First-principles data

Calculations on a neutral Ta vacancy in Ta2NbRh9 (P4/mmm) (Ta-rich) with r2SCAN yield a defect formation energy without geometry optimisation of 4.74 eV and a total moment difference (final − initial) of 0.0 μ_B.
Calculations on BaSrPbF₆ (Imm2) (-2% [100] uniaxial strain) with HSE06 yield a calculated band gap of 6.38 eV.
With HSE06, we obtain for the XPS Nb 3d5/2 signal of A15 Nb₃Rh a BE relative to EF of 201.78 eV.
With r2SCAN, we obtain for Hf₅Co₄In (P4/mmm) an average volume per atom of 17.1 Å³ per atom.
Calculations on MoSeI (F-43m) with r2SCAN yield an electron band mass of 0.79 m_e.
With r2SCAN+rVV10 with HSE06 band edges, we obtain for a WSi₂N₄/ZrSSe van der Waals heterostructure a conduction band lineup (WSi₂N₄ measured from ZrSSe) of 2.00 eV.
Calculations on RbCuFe(PO₄)₂ (P2₁/c) with r2SCAN+U yield a net magnetization of 0.00 Bohr magnetons per atom.
Calculations on Pm-3m NbIr3(100) on Pnma CaZrO3(010) with r2SCAN+rVV10 yield a closest atomic contact across the interface of 2.02 Å and an interface dipole potential of 1.52 eV.
With rMS-RPBEl, we obtain for C₇H₈S (P2₁) an electron band mass of 1.82 m_e.
Calculations on K3CaCe2S6 (C2/m) with r2SCAN+rVV10 yield a maximum local spin magnetic moment μ_spin within a sphere of 0.56 μ_B.
With HSE06 with spin–orbit coupling, we obtain for AgGe₂As₃ (Cc) a relaxation-time-normalized electrical conductivity of the undoped crystal along its most conductive axis at room temperature of 8.4 ×10¹⁸ per Ω m s, a relaxation-time-normalized electrical conductivity of the undoped crystal along its most conductive axis at 600 K of 13 ×10¹⁸ per Ω m s, a relaxation-time-normalized electrical conductivity of the undoped crystal along its most conductive axis at 900 K of 20 ×10¹⁸ per Ω m s, an intrinsic conductivity per relaxation time σ/τ at room temperature along the second most conductive axis of 3.8 ×10¹⁸ per Ω m s, an intrinsic conductivity per relaxation time σ/τ at 600 K along the second most conductive axis of 5.8 ×10¹⁸ per Ω m s and an intrinsic conductivity per relaxation time σ/τ at 900 K along the second most conductive axis of 8.9 ×10¹⁸ per Ω m s.
With r2SCAN, we obtain for LaPd₃Si (Imma) an average volume per atom of 19.6 Å³ per atom.
Calculations on Co₇Ni₃ (Amm2) with r2SCAN yield an elastic modulus c11 of 293 GPa, an elastic modulus c12 of 161 GPa, an elastic modulus c13 of 190 GPa, an elastic modulus c22 of 299 GPa, an elastic modulus c23 of 187 GPa and an elastic modulus c33 of 288 GPa.
With r2SCAN, we obtain for KCrSe₂ (R3̄m) a one-dimensional rms displacement of K atoms at 0 K of 0.061 Å, a one-dimensional rms displacement of Cr atoms at 0 K of 0.043 Å and a one-dimensional rms displacement of Se atoms at 0 K of 0.041 Å.
With Boltzmann equation in r2SCAN, we obtain for Ba₂ZnAs₂ (Ibam) a relative coherence contribution to the lattice thermal conductivity at room temperature (BTE, r2SCAN) of 8.29 %, a κph anisotropy (most conductive over least conductive direction) at room temperature in r2SCAN of 1.53, a smallest principal value of the lattice thermal conductivity tensor at room temperature calculated with the r²SCAN functional of 1.15 W/(m·K), a mode-averaged phonon linewidth normalized by frequency at room temperature with the r2SCAN meta-GGA of 2.6 % and a BTE-calculated mean phonon thermal conductivity κph at room temperature using the r²SCAN functional of 1.44 W/(m·K).
Calculations on a-Sn₀.₆₆Ga₀.₃₄O₁.₈₃ with r2SCAN+rVV10 (remark: a learned potential made the glass) yield a cv (harmonic, 100 K) of 0.165 J/g·K, a cv (harmonic, 150 K) of 0.249 J/g·K, a cv (harmonic, 200 K) of 0.315 J/g·K, a cv (harmonic, 250 K) of 0.365 J/g·K, a cv (harmonic, 300 K) of 0.402 J/g·K and a cv (harmonic, 400 K) of 0.450 J/g·K.